Calculated properties

compound  symmetry  theory  EFG Vzz (Co) [×10²¹ V/m²]  Co quadrupolar asymmetry parameter ηQ  magnitude of CQ(Co) [MHz]  Co NQR frequency ν_NQR (highest line) [MHz]
Sc3Co4P4  No. 71  r2SCAN  -3.38  0.90  34.3  6.72